[r2SCAN] pyrochlore-type In2Si2O7 (110) surface, a half layer of InSi termination above 2 O: Si surface-atom displacement along the outward normal, referenced to the slab center = -1.59 Å, In surface-atom displacement along the outward normal, referenced to the slab center = 0.26 Å
[r2SCAN] Ca9Sn3N2 (10-10) surface (space group P-3m1, trigonal), a half layer of CaSn termination above 2 Ca: Ca surface-atom displacement along the outward normal, referenced to the slab center = -0.28 Å, Sn surface-atom displacement along the outward normal, referenced to the slab center = -0.18 Å
[r2SCAN] Ag2VO2(PO4) (space group C2/m), (201) surface, ending in 2 Ag over O: Ag surface-atom displacement along the outward normal, referenced to the slab center = -0.48 Å
[r2SCAN] CaNiPt (space group Imma), (110) surface, ending in half a plane of NiPt over Ca: Ni surface-atom displacement along the outward normal, referenced to the slab center = -0.27 Å, Pt surface-atom displacement along the outward normal, referenced to the slab center = -0.20 Å